{"formula": "nalipoite (NaLi2PO4)", "case": "p-type carriers", "xc": "r²SCAN + spin-orbit coupling", "remark": "The holes are so heavy that they may hop rather than move in bands, which the calculation assumes", "S (600 K, doping 1e+18 cm⁻³) [uV/K]": 841, "S (600 K, doping 1e+19 cm⁻³) [uV/K]": 643, "S (600 K, doping 1e+20 cm⁻³) [uV/K]": 445, "S (600 K, doping 1e+21 cm⁻³) [uV/K]": 248}
{"formula": "SnGeSSe3", "sg": "P21/m", "case": "atomically thin sheet, thickness 1 layer", "xc": "rVV10", "cleavage energy [J/m^2]": 0.4}
{"formula": "LiGeBO4", "sg": "I-4", "case": "point defect V_Ge, growth conditions giving the lowest defect formation energy", "xc": "r²SCAN with HSE06 band edges", "formation energy (charge +4, Fermi level at VBM) [eV]": 0.95, "formation energy (charge +3, Fermi level at VBM) [eV]": 1.15, "formation energy (charge +2, Fermi level at VBM) [eV]": 2.10, "formation energy (charge +1, Fermi level at VBM) [eV]": 3.89, "formation energy (charge 0, Fermi level at VBM) [eV]": 6.12, "formation energy (charge -1, Fermi level at VBM) [eV]": 9.67}
{"formula": "AgAl7", "sg": "Fm-3m", "xc": "r²SCAN+SOC", "electronic density of states near the Fermi level (within about 0.2 eV) [states/eV per atom]": 0.277}